First-principles data

Task: estimate the DFT (r2SCAN) result for Sr3ReH7 (P63/mmc, #194).
Answer: electron density of states mass 2.2 m_e, effective density of conduction states at 300 K 8.1e+19 per cm³, distance to the next conduction band 0.34 eV, hole mass 3.6 m_e, hole density of states mass 6.0 m_e and effective density of valence states at 300 K 3.7e+20 per cm³

Task: estimate the DFT (r2SCAN) result for SrBiO3 (R3, #146).
Answer: electron density of states mass 6.3 m_e, effective density of conduction states at 300 K 3.9e+20 per cm³, distance to the next conduction band 1.70 eV, hole mass 14 m_e, hole density of states mass 27 m_e and effective density of valence states at 300 K 3.5e+21 per cm³

Task: estimate the DFT (r2SCAN) result for Rb2InGaF6 (R-3, #148).
Answer: electron density of states mass 1.1 m_e, effective density of conduction states at 300 K 2.8e+19 per cm³, distance to the next conduction band 1.14 eV, hole mass 2.2 m_e, hole density of states mass 7.6 m_e and effective density of valence states at 300 K 5.2e+20 per cm³

Task: estimate the r2SCAN+rVV10 result for C16H12Br2N4O (Fdd2).
Answer: electron density of states mass 8.3 m_e, effective density of conduction states at 300 K 6e+20 per cm³, distance to the next conduction band 0.00 eV, hole mass 5.9 m_e, hole density of states mass 7.6 m_e and effective density of valence states at 300 K 5.2e+20 per cm³

Task: estimate the r2SCAN+rVV10 result for K3Bi2PuSe6 (C2/m, #12).
Answer: electron density of states mass 11 m_e, effective density of conduction states at 300 K 9.6e+20 per cm³, distance to the next conduction band of its spin 0.00 eV, distance to the conduction bottom of the other spin 0.44 eV, hole density of states mass 20 m_e and effective density of valence states at 300 K 2.2e+21 per cm³

Q: What does DFT (r2SCAN) give for RbSb2(C2O4)F5 (P212121, #19)?
A: The electron density of states mass is 10 m_e, the effective density of conduction states at 300 K is 7.9e+20 per cm³, the distance to the next conduction band is 0.00 eV, the hole mass is 2.5 m_e, the hole density of states mass is 3.1 m_e and the effective density of valence states at 300 K is 1.4e+20 per cm³.

Task: estimate the r2SCAN+rVV10 result for BiIn3S4 (Cc, #9).
Answer: electron density of states mass 0.25 m_e, effective density of conduction states at 300 K 3.1e+18 per cm³, distance to the next conduction band 1.27 eV, hole mass 1.7 m_e, hole density of states mass 3.3 m_e and effective density of valence states at 300 K 1.5e+20 per cm³

Q: What does r2SCAN+rVV10 give for C20H16O2 (P-1, #2)?
A: The electron density of states mass is 8.8 m_e, the effective density of conduction states at 300 K is 6.6e+20 per cm³, the distance to the next conduction band is 0.16 eV, the hole mass is 12 m_e, the hole density of states mass is 9.9 m_e and the effective density of valence states at 300 K is 7.8e+20 per cm³.

Q: What does r2SCAN+rVV10 give for K2DyBiS4 (P2/m, #10)?
A: The electron density of states mass is 0.67 m_e, the effective density of conduction states at 300 K is 1.4e+19 per cm³, the distance to the next conduction band is 0.35 eV, the hole mass is 1.1 m_e, the hole density of states mass is 2.3 m_e and the effective density of valence states at 300 K is 8.9e+19 per cm³.

Task: estimate the r2SCAN+U result for Li2CoSnO4 (P2/m, #10).
Answer: electron density of states mass 0.47 m_e, effective density of conduction states at 300 K 8e+18 per cm³, distance to the next conduction band of its spin 0.76 eV, hole mass 2.3 m_e, hole density of states mass 7.5 m_e and effective density of valence states at 300 K 5.2e+20 per cm³

Task: estimate the r2SCAN+U result for Na3TbMo2O6 (C2/m, #12).
Answer: electron density of states mass 0.44 m_e, effective density of conduction states at 300 K 7.3e+18 per cm³, distance to the next conduction band of its spin 0.52 eV, hole mass 4.3 m_e, hole density of states mass 6.1 m_e and effective density of valence states at 300 K 3.7e+20 per cm³

Task: estimate the DFT (r2SCAN) result for BaMnP2S8 (P-3).
Answer: electron density of states mass 3.7 m_e, effective density of conduction states at 300 K 1.8e+20 per cm³, distance to the next conduction band of its spin 0.20 eV, distance to the conduction bottom of the other spin 0.68 eV, hole mass 1.3 m_e and hole density of states mass 1.5 m_e

Q: What does r2SCAN+rVV10 give for Ga2Te2S (Cc, #9)?
A: The electron density of states mass is 0.53 m_e, the effective density of conduction states at 300 K is 9.8e+18 per cm³, the distance to the next conduction band is 0.34 eV, the hole mass is 0.51 m_e, the hole density of states mass is 0.86 m_e and the effective density of valence states at 300 K is 2e+19 per cm³.

Q: What does r2SCAN+rVV10 give for Os(NH3)4(NO)Cl3 (I4mm)?
A: The electron density of states mass is 12 m_e, the effective density of conduction states at 300 K is 1e+21 per cm³, the distance to the next conduction band is 0.00 eV, the hole mass is 9.0 m_e, the hole density of states mass is 6.8 m_e and the effective density of valence states at 300 K is 4.5e+20 per cm³.

Task: estimate the r2SCAN+rVV10 result for C14H10FN3O (P-1, #2).
Answer: electron density of states mass 4.8 m_e, effective density of conduction states at 300 K 2.6e+20 per cm³, distance to the next conduction band 0.26 eV, hole mass 5.7 m_e, hole density of states mass 7.8 m_e and effective density of valence states at 300 K 5.4e+20 per cm³

Q: What does r2SCAN+rVV10 give for Rb2LiRhBr6 (P-3m1, #164)?
A: The electron density of states mass is 3.3 m_e, the effective density of conduction states at 300 K is 1.5e+20 per cm³, the distance to the next conduction band is 0.42 eV, the hole mass is 3.5 m_e, the hole density of states mass is 6.9 m_e and the effective density of valence states at 300 K is 4.5e+20 per cm³.

Task: estimate the r2SCAN+U result for CaAgFeF6 (P42nm).
Answer: electron density of states mass 43 m_e, effective density of conduction states at 300 K 7e+21 per cm³, distance to the next conduction band of its spin 0.00 eV, hole mass 5.7 m_e, hole density of states mass 15 m_e and effective density of valence states at 300 K 1.5e+21 per cm³

Task: estimate the DFT (r2SCAN) result for InAlO3 (Pnma, #62).
Answer: electron density of states mass 0.30 m_e, effective density of conduction states at 300 K 4.2e+18 per cm³, distance to the next conduction band 2.25 eV, hole mass 3.3 m_e, hole density of states mass 5.1 m_e and effective density of valence states at 300 K 2.9e+20 per cm³

Q: What does DFT (r2SCAN) give for BaPu(BO3)2 (R-3)?
A: The electron density of states mass is 3.6 m_e, the effective density of conduction states at 300 K is 1.7e+20 per cm³, the distance to the next conduction band of its spin is 0.32 eV, the distance to the conduction bottom of the other spin is 1.28 eV, the hole mass is 8.5 m_e and the hole density of states mass is 6.8 m_e.

Task: estimate the r2SCAN+rVV10 result for InS (P-6m2, #187).
Answer: electron density of states mass 0.18 m_e, effective density of conduction states at 300 K 1.9e+18 per cm³, distance to the next conduction band 0.79 eV, hole mass 0.42 m_e, hole density of states mass 0.86 m_e and effective density of valence states at 300 K 2e+19 per cm³

Task: estimate the r2SCAN+rVV10 result for K4Ce3PuSe8 (R-3m, #166).
Answer: electron density of states mass 14 m_e, effective density of conduction states at 300 K 1.4e+21 per cm³, distance to the next conduction band of its spin 0.05 eV, hole density of states mass 20 m_e, effective density of valence states at 300 K 2.3e+21 per cm³ and distance to the next valence band of its spin 0.02 eV

Task: estimate the r2SCAN+rVV10 result for C2H12Cl6N6Sn (C2/c, #15).
Answer: electron density of states mass 1.3 m_e, effective density of conduction states at 300 K 3.6e+19 per cm³, distance to the next conduction band 0.22 eV, hole mass 8.3 m_e, hole density of states mass 10 m_e and effective density of valence states at 300 K 8e+20 per cm³

Task: estimate the r2SCAN+rVV10 result for Ba2BiBr (R-3m, #166).
Answer: electron density of states mass 1.0 m_e, effective density of conduction states at 300 K 2.5e+19 per cm³, distance to the next conduction band 1.84 eV, hole mass 1.7 m_e, hole density of states mass 3.0 m_e and effective density of valence states at 300 K 1.3e+20 per cm³

Task: estimate the r2SCAN+rVV10 result for CaLaO2I (P21/m, #11).
Answer: electron density of states mass 2.4 m_e, effective density of conduction states at 300 K 9.5e+19 per cm³, distance to the next conduction band 0.00 eV, hole mass 3.2 m_e, hole density of states mass 8.3 m_e and effective density of valence states at 300 K 6e+20 per cm³